First-principles data

ZrNF (zirconium nitride fluoride) (P2₁/c) | DFT-r2SCAN | shortest Zr–N bond length 2.11 angstrom | shortest Zr–F bond length 2.21 angstrom
AgSeF₆ (P312) | DFT-r2SCAN | shortest Se–F bond length 1.86 angstrom | shortest Ag–F bond length 2.32 angstrom
CoPt3Bi8 (P2/m) | r²SCAN+rVV10 | shortest Co–Bi bond length 2.57 angstrom | shortest Pt–Bi bond length 2.75 angstrom
Cs2NaInF6 (Fm-3m) | DFT-r2SCAN | shortest In–F bond length 2.09 angstrom | shortest Na–F bond length 2.35 angstrom | shortest Cs–F bond length 3.14 angstrom
Sr₃PdAg intermetallic (P2₁/c) | DFT-r2SCAN | shortest Ag–Ag bond length 2.82 angstrom | shortest Pd–Pd bond length 2.87 angstrom | shortest Sr–Pd bond length 3.13 angstrom | shortest Sr–Ag bond length 3.16 angstrom
Y₃CoNi₂ intermetallic (Pnma) | DFT-r2SCAN | shortest Co–Ni bond length 2.28 angstrom | shortest Y–Co bond length 2.81 angstrom | shortest Y–Ni bond length 2.82 angstrom
La₄RuCd intermetallic (F-43m) | DFT-r2SCAN | shortest La–Ru bond length 2.83 angstrom | shortest Cd–Cd bond length 3.12 angstrom | shortest La–Cd bond length 3.47 angstrom
C₆H₁₅N₃O₁₀P₂ (P2₁) | r²SCAN+rVV10 | shortest H–O bond length 1.00 angstrom | shortest H–N bond length 1.02 angstrom | shortest C–H bond length 1.08 angstrom | shortest C–O bond length 1.24 angstrom | shortest C–C bond length 1.36 angstrom | shortest P–O bond length 1.50 angstrom
Y₂PdSi (yttrium palladium silicide) (Amm2) | DFT-r2SCAN | shortest Pd–Si bond length 2.67 angstrom | shortest Y–Si bond length 2.97 angstrom | shortest Y–Pd bond length 2.98 angstrom
Cr2C (P-31m) | DFT-r2SCAN | shortest Cr–C bond length 2.00 angstrom
(H3O)F (Pnma) | r²SCAN+rVV10 | shortest O–H bond length 1.03 angstrom | shortest H–F bond length 1.42 angstrom
Bi₃InS₆ (bismuth indium sulfide) (P2₁/m) | r²SCAN+rVV10 | shortest In–S bond length 2.52 angstrom | shortest Bi–S bond length 2.59 angstrom
CsGd2CuTeS3 (Cmcm) | r²SCAN+rVV10 | shortest Cu–S bond length 2.34 angstrom | shortest Gd–S bond length 2.70 angstrom | shortest Gd–Te bond length 3.14 angstrom | shortest Cs–S bond length 3.48 angstrom
Sr₂Ca₃Ge₄ (strontium calcium germanide) (P2₁/c) | DFT-r2SCAN | shortest Ge–Ge bond length 2.52 angstrom | shortest Ca–Ge bond length 3.06 angstrom | shortest Sr–Ge bond length 3.23 angstrom
Sr₂EuAmO₆ (strontium europium americium oxide) (P2₁/c) | DFT-r2SCAN | shortest Am–O bond length 2.12 angstrom | shortest Eu–O bond length 2.30 angstrom | shortest Sr–O bond length 2.50 angstrom
Sc7Ni2Te2 (Imm2) | DFT-r2SCAN | shortest Sc–Ni bond length 2.59 angstrom | shortest Sc–Te bond length 2.94 angstrom